Computed values

At the r²SCAN+rVV10 level, the (12-32) surface plane of ordered Sn0.5Si0.5F3 in R-3m (remark: perhaps lowered by a distortion) shows an E_surf of 0.41 J m-2. According to MACE-MPA-0+D3(BJ) (machine-learned potential), the (11-20) surface of ZnAl4As4Se in R3m (4.0 Å film) has an E_surf of 0.77 J m-2. At the PBEsol level, the (110) surface of MgTiZn2 in Fm-3m (6.7 Å film) shows an E_surf of 1.37 J m-2. At the r²SCAN level, the (21-31) surface plane of Ti6GeN in R-3m shows an E_surf of 2.30 J m-2. According to r²SCAN, the (102) surface plane of LaCdBiO in P4/nmm has an E_surf of 0.46 J m-2. According to r²SCAN, the (21-1) surface plane of GeSb7 in Pm (remark: perhaps lowered by a distortion) has an E_surf of 0.31 J m-2. At the r²SCAN level, the (103) surface plane of V6AlGe in P4/mmm shows an E_surf of 2.45 J m-2. According to r²SCAN+rVV10, the (11-23) surface plane of Sb(N3)3 in R-3 has an E_surf of 0.22 J m-2.